DFT results

r2SCAN+rVV10 gives rhombohedral GeNaP (space group R3m, no. 160) a total magnetic moment of 0.00 μB per formula unit.
r2SCAN+rVV10 gives orthorhombic SbSc2Y (space group Cmcm, no. 63) a total magnetic moment of 0.00 μB per formula unit.
GGA-PBEsol gives orthorhombic BeHf2Si (space group Amm2, no. 38) a total spin moment of 0.00 μB/formula unit.
r²SCAN predicts that NiPd4Cu3 (space group P4/mmm) has a magnetic moment of 0.00 μB/formula unit.
r2SCAN+rVV10 predicts that K2NiVS4 (space group Fddd) has a total magnetic moment per formula unit of 0.00 μB.
r²SCAN gives monoclinic HfNTi2 (space group C2/m, no. 12) a net magnetic moment of 0.00 μB/formula unit.
r²SCAN gives tetragonal CsSnI3 (cesium tin triiodide) (space group P4/mbm, no. 127) a net magnetic moment of 0.00 μB per formula unit.
r2SCAN+rVV10 predicts that rhombohedral AsSc2Te (space group R-3m, no. 166) has a total spin moment of 0.00 μB/formula unit.
GGA-PBEsol predicts that rhombohedral GdNdO2 (space group R-3m, no. 166) (remark: another spin order may be lower) has a total magnetic moment of 10.50 μB per formula unit.
r2SCAN+D4 gives GaAlP2S8 (space group P222) a total spin moment per formula unit of 0.00 μB.
r²SCAN gives monoclinic Ge3O8Si (space group C2/m, no. 12) a magnetic moment of 0.00 μB per formula unit.
r²SCAN gives orthorhombic HgInK (space group Pnma, no. 62) a magnetic moment of 0.00 μB/formula unit.